DFT results

DFT-r2SCAN gives orthorhombic NbCs₃Se₂Te₂ (space group Fmm2, No. 42) a conventional cell volume (Z = 4) of 1464 Å³.

DFT (LDA) gives rhombohedral AlScN₂ (space group R-3m, No. 166) a conventional cell volume (hexagonal axes) of 114.1 Å³ and a number of atoms in the cell of 12.

DFT-r2SCAN gives ω-Nb a conventional cell volume of 55.09 Å³, a number of atoms in the cell of 3 and a volume per atom of 18.36 Å³.

SevenNet-l3i5 (machine-learned potential) predicts that ScTaSiGe (space group Pmc21) has a conventional cell volume (8 atoms) of 136.4 Å³.

DFT-PBEsol predicts that orthorhombic PbCs₂Te₂ (space group Ibam, No. 72) has a conventional cell volume of 982.3 Å³ and a number of atoms in the cell of 20.

Stillinger-Weber (force field) gives trigonal Zn₃Cd₅S₇Se (space group P3m1, No. 156) a conventional cell volume (16 atoms) of 370.1 Å³.

PET-MAD-S 1.6 (machine-learned potential) gives monoclinic Pd₂SeS₃ (space group Pc, No. 7) a conventional cell volume (12 atoms) of 248.3 Å³.

DFT-PBE predicts that rhombohedral AlSb (space group R-3m, No. 166) has a conventional cell volume (hexagonal axes) of 138.9 Å³, a number of formula units Z of 3 and a volume per atom of 23.15 Å³.

DFT (LDA) gives FeSi-type OsSi (space group P2₁3, No. 198) a conventional cell volume of 105.0 Å³ and a number of formula units Z of 4.

DFT-r2SCAN gives tetragonal Zn₂PdZr₃ (space group P4/mmm, No. 123) a conventional cell volume of 110.5 Å³, a number of formula units Z of 1 and a volume per atom of 18.42 Å³.

DFT-r2SCAN gives orthorhombic BaSi₆ (space group Cmcm, No. 63) a conventional cell volume (Z = 4) of 561.4 Å³.

MACE-MPA-0 (machine-learned potential) gives VZr2N3 (space group I4/mmm) a conventional cell volume of 136.5 Å³ and a number of formula units Z of 2.

r2SCAN+rVV10 gives tetragonal BiAgTe₂ (space group I-42d, No. 122) a conventional cell volume (16 atoms) of 601.9 Å³.

r2SCAN+rVV10 predicts that Ag2SnTeS2 (space group Cmc21) has a conventional cell volume (24 atoms) of 641.8 Å³.

PET-OMat-S (machine-learned potential) gives tetragonal CuCoTi₂ (space group I4/mmm, No. 139) a conventional cell volume of 221.7 Å³, a number of atoms in the cell of 16 and a volume per atom of 13.86 Å³.

PET-OMat-S (machine-learned potential) gives Al6N3AsP2 (space group P31m) a conventional cell volume (Z = 1) of 186.7 Å³.

DFT-r2SCAN gives monoclinic Mn₂Er₂C₃ (space group C2/m, No. 12) a conventional cell volume (Z = 2) of 182.0 Å³ and a volume per atom of 13.00 Å³.

r2SCAN+U predicts that Ruddlesden-Popper Cr₂Sr₃O₇ has a conventional cell volume of 294.2 Å³ and a number of formula units Z of 2.

DFT-r2SCAN predicts that trigonal Mo₂V (space group P-3m1, No. 164) has a conventional cell volume (Z = 1) of 44.37 Å³ and a volume per atom of 14.79 Å³.

DFT-PBEsol gives tetragonal Zn₂CdMgTe₄ (space group P-42m, No. 111) a conventional cell volume (8 atoms) of 245.9 Å³.

r2SCAN+rVV10 gives trigonal U₂SrS₆ (space group P-31m, No. 162) a conventional cell volume (Z = 1) of 251.1 Å³.

DFT-r2SCAN gives orthorhombic Ru₃Mo₃Nb₂ (space group Cmmm, No. 65) a conventional cell volume of 247.8 Å³ and a number of atoms in the cell of 16.

PET-MAD-S 1.6 (machine-learned potential) predicts that rhombohedral B₂NP (space group R3m, No. 160) has a conventional cell volume (hexagonal axes) of 106.0 Å³ and a number of atoms in the cell of 12.

DFT-r2SCAN predicts that monoclinic Ag₄MgSc (space group C2/m, No. 12) has a conventional cell volume of 218.5 Å³, a number of atoms in the cell of 12 and a volume per atom of 18.21 Å³.

MACE-MPA-0 (machine-learned potential) predicts that tetragonal Ga₅IrY (space group P4/mmm, No. 123) has a conventional cell volume (Z = 1) of 131.4 Å³ and a volume per atom of 18.78 Å³.

DFT-PBEsol predicts that rock-salt ZnO (space group Fm-3m) has a conventional cell volume (Z = 4) of 78.66 Å³ and a volume per atom of 9.832 Å³.

PET-OMat-S+D3(BJ) (machine-learned potential) gives monoclinic Ga₃InAs₄ (space group Cm, No. 8) a conventional cell volume (16 atoms) of 389.5 Å³ and a volume per atom of 24.34 Å³.

SCAN+rVV10 gives monoclinic GaAlIn₂SbAs₃ (space group Cm, No. 8) a conventional cell volume of 426.7 Å³ and a number of formula units Z of 2.

DFT-r2SCAN predicts that PbSnTe2 (space group P4/mmm) has a conventional cell volume of 134.5 Å³ and a number of formula units Z of 1.

DFT-PBE gives trigonal Zn₃CSe (space group P3m1, No. 156) a conventional cell volume (5 atoms) of 77.79 Å³.

SCAN predicts that TiWO5 (space group I4mm) has a conventional cell volume (14 atoms) of 242.2 Å³.

DFT-r2SCAN gives orthorhombic CuLu₂BaO₅ (space group Pnma, No. 62) a conventional cell volume of 472.3 Å³ and a number of formula units Z of 4.